compound	symmetry	system	theory	remark	result
Co3MnO8	R-3m, rhombohedral	-	r2SCAN+U+rVV10	-	net spin moment 0.00 μ_B/atom
Cs2UO2Cl4 (cesium uranyl chloride)	C2/m, monoclinic	at 300 K	r2SCAN+rVV10	-	ρc_v 1.33 MJ/(m³ K)
IrSi3P3	P2_1, monoclinic	holes	r2SCAN + spin-orbit coupling	-	max. power factor/τ (T = 300 K) 15 ×10¹⁰ W/(m K² s); max. power factor/τ (T = 600 K) 22 ×10¹⁰ W/(m K² s); max. power factor/τ (T = 900 K) 24 ×10¹⁰ W/(m K² s)
Pt6GaGe	I-42m, tetragonal	+0.8% biaxial strain in the (001) plane	HSE	-	average volume per atom 15.1 Å3/atom
Ca3AuAl3	C2/m	-	r²SCAN	-	closest Au–Al contact distance 2.59 angstrom; shortest Al–Al distance 2.62 angstrom; closest Ca–Au contact distance 3.16 angstrom; closest Ca–Al contact distance 3.20 angstrom
diamond (carbon)	-	substitutional phosphorus next to substitutional germanium	HSE	at or just beyond a band edge in HSE06	E(0/1-) - E_VBM 5.34 eV; E_CBM - E(0/1-) -0.03 eV
Zr2InN	P63/mmc	+2% biaxial strain in the (11-20) plane	PET-OMAD-S (machine-learned potential)	without LO-TO splitting	maximum zone-center phonon frequency (no LO-TO splitting) 524 cm⁻¹
Nd2SnS5	Pbam, orthorhombic	-	r2SCAN shifted to the HSE06 gap	4f levels left out	theoretical onset–gap separation (E_onset − E_gap) 0.15 eV; direct-transition absorption onset at α = 10 × 10⁴ cm⁻¹ 2.39 eV; α at 589 nm (direct transitions only) 4.4 per μm; ideal PCE at 0.5 μm absorber thickness (direct transitions only) 16.8 %
MnPaTeS2	P2_1/m, monoclinic	-	r²SCAN	-	net spin moment 0.00 μ_B/atom
α-carbon tetrafluoride	C2/c, monoclinic	at 6 GPa	HSE06+D3	-	m_e* 0.63 m0
SrCu3Al2	Cmcm, orthorhombic	-	r²SCAN	-	Al quadrupolar coupling constant C_Q (absolute value) 2.96 MHz; Al NQR frequency ν_NQR (highest line) 0.796 MHz
layered hexagonal MgMoN2	-	holes	HSE06 + spin-orbit coupling	-	thermopower at 300 K for a doping level of 1e+18 cm⁻³ 396 uV/K; thermopower at 300 K for a doping level of 1e+19 cm⁻³ 206 uV/K; thermopower at 300 K for a doping level of 1e+20 cm⁻³ 69 uV/K
Y2Pt4InAl3	P-4m2, tetragonal	-	r²SCAN	-	theoretical band gap with SOC 0.00 eV
TiMnB	P-62m, hexagonal	-	r²SCAN	-	σ_abs/V for a small spherical nanoparticle in water at λ = 400–700 nm 12 μm²/μm³; σ_abs/V for a small spherical nanoparticle in water at λ = 700–1350 nm 4.2 μm²/μm³
C3H10CuO8	P-1	-	HSE	-	largest absolute integrated magnetization in any Cu atomic sphere 0.81 μB
AgInSn	C2/m, monoclinic	-	r²SCAN	doubtful: it includes the strain energy of another functional's geometry	ΔE_f 0.09 eV/atom